Simulation summary

BaAg2 (space group P6/mmm) was studied in PBEsol+D3(BJ), where its unit-cell volume equals 78.67 Å³, its number of formula units Z equals 1 and its volume per atom equals 26.22 Å³.